Simulation summary

Within DFT (r2SCAN), orthorhombic Y$_2$Ru$_2$Al (Immm, orthorhombic) is found to have a conventional cell volume of 200.3 Å³ and a number of atoms in the cell of 10.
monoclinic HgAl$_2$PbCl$_4$ (C2/m, monoclinic) was studied in DFT (PBEsol), where its conventional cell volume (16 atoms) equals 397.4 Å³.
Within DFT (r2SCAN), Sc3Ru3AsP2 (P-62m) is found to have a cell volume V of 138.2 Å³ and a number of formula units Z of 1.
Within DFT (r2SCAN), monoclinic Ag$_7$SeS$_3$ (Cm, monoclinic) is found to have a conventional cell volume of 455.0 Å³ and a number of atoms in the cell of 22.
Within r2SCAN+rVV10, Bi2O2S (C2/m) is found to have a volume of the unit cell (Z = 2) of 175.4 Å³ and a volume per atom of 17.54 Å³.
Within DFT (PBEsol), orthorhombic Na$_2$AgAuTeSe (Pmm2, orthorhombic) is found to have a unit cell volume of 137.3 Å³ and a number of atoms in the cell of 6.
Within hybrid DFT (HSE06), hexagonal Nb$_2$W$_3$C$_2$N$_3$ (P-6m2, hexagonal) is found to have a unit cell volume of 104.5 Å³ and a number of formula units Z of 1.
tetragonal Li$_6$Eu$_2$P$_5$ (I4/mmm, tetragonal) was studied in DFT (r2SCAN), where its unit cell volume equals 450.6 Å³ and its number of formula units Z equals 2.
Within DFT (r2SCAN), NiAl2 (P-3m1) is found to have a unit cell volume (Z = 1) of 40.36 Å³.
Within PET-MAD-S 1.6 (machine-learned potential), RbAg3F6 (Cmmm) is found to have a unit-cell volume (Z = 2) of 338.9 Å³.
Cu2HgSnSeTe3 (Ama2) was studied in DFT (PBEsol), where its unit cell volume (32 atoms) equals 902.2 Å³ and its volume per atom equals 28.19 Å³.
alpha-Li$_3$N was studied in AM05, where its cell volume equals 43.80 Å³, its number of atoms in the cell equals 4 and its volume per atom equals 10.95 Å³.